CuAsSe2 (space group Pnma)
functional: DFT (LDA)
computed ε(lowest unoccupied) − ε(highest occupied): 0.142 eV

monoclinic ordered Ta2.5Nb1.5N3 (space group C2/m, #12)
functional: DFT-HSE06
θD^el: 551.6 K

trigonal GeSiTe3 (space group P-31m, #162)
functional: r²SCAN+D4
4ph scattering rate Γ_4ph normalised by the total rate for heat-carrying modes at 300 K (BTE with r2SCAN force constants): 6.4 %
mean free path above which phonons carry half of the heat at 300 K (Boltzmann transport, r²SCAN): 29.2 nm

orthorhombic cesium tetrafluoroantimonate(III) (space group Pbam, #55)
functional: DFT-r2SCAN
computed minimum direct energy gap: 5.10 eV
computed electronic band gap Eg with SOC included: 5.04 eV

monoclinic sodium hexafluoroferrate(III) (space group P21/c, #14)
functional: r²SCAN+U
electric field gradient (EFG) Vzz at iron nuclei: 0.78 ×10²¹ V/m²
(Vxx − Vyy)/Vzz at the Fe site: 0.90

hexagonal Ru3Ta (space group P-6m2, #187)
functional: DFT-r2SCAN
elastic compliance sum S11 + S12 at 0 K: 1.79 1/TPa
elastic compliance S13 at 0 K: -0.56 1/TPa
elastic compliance S33 at 0 K: 2.22 1/TPa

hexagonal AuSnSr (space group P-6m2, #187)
functional: DFT-r2SCAN
product of resistivity and electron mean free path along the least favourable axis: 33.2 ×10⁻¹⁶ Ω m²

trigonal F6SnZn2 (space group P-31m, #162), holes
functional: r²SCAN + SOC
Seebeck coefficient α for a doping density of 1e+18/cm³ at 600 K: 669 μV K⁻¹
Seebeck coefficient α for a doping density of 1e+19/cm³ at 600 K: 472 μV K⁻¹
Seebeck coefficient α for a doping density of 1e+20/cm³ at 600 K: 278 μV K⁻¹
Seebeck coefficient α for a doping density of 1e+21/cm³ at 600 K: 118 μV K⁻¹

monoclinic CsGeRbS2Se (space group C2/m, #12)
functional: r²SCAN + SOC
spin-splitting energy ΔE (VB): 0.00 meV
valence-band spin-splitting constant: 0.00 eV Å
conduction band spin-splitting energy: 0.00 meV
spin-splitting coefficient αCB: 0.00 eV Å

monoclinic C13H10BrNO (space group P21, #4)
functional: r²SCAN+rVV10 shifted to the HSE06 gap
threshold energy for direct absorption of 1 per micrometer: 3.23 eV
computed absorption onset energy minus bandgap: 0.16 eV
threshold energy for direct absorption of 10 per micrometer: 3.23 eV
coefficient of direct absorption for 589 nm light: 0.00 per μm
ideal solar conversion efficiency of a 0.5 micron thick PV cell without phonon-assisted absorption: 2.5 %

rhombohedral FeTa2V3 (space group R-3m, #166)
functional: DFT-r2SCAN
ΔEf: -0.1 eV/atom

monoclinic CaO7Si2Zr (space group C2, #5)
functional: DFT-r2SCAN
electron DOS mass mde: 3.7 m0
Nc at 300 K: 1.8e+20 per cm³
energy of the next conduction band above the lowest one: 0.18 eV
hole effective mass: 3.9 m0
valence band DOS mass: 5.0 m0
effective DOS Nv (T = 300 K): 2.8e+20 per cm³

MnPt3O8 (space group R-3m), sheet, 1 layer
functional: DFT (LDA)
remark: not the ground state
cleavage energy: 0.2 J/m2

a-Ga0.7Tb0.3O1.5 in contact with 4H-SiC
functional: DFT-r2SCAN
remark: a learned potential made the glass
mass density of the insulator: 5.882 g cm⁻³
ion-clamped dielectric constant of the insulator: 3.443

trigonal SrMg2As2 (10-11) on top of wurtzite-stannite Cu2CdSiSe4 (010)
functional: r²SCAN+rVV10 with HSE06 band edges
ΔEv (SrMg2As2 relative to Cu2CdSiSe4): 0.897 eV
ΔEc (SrMg2As2 relative to Cu2CdSiSe4): 1.18 eV

monoclinic Co2Ni3Pd2 (space group C2/m, #12)
functional: PET-OMat-S (machine-learned potential)
bulk modulus B: 170 GPa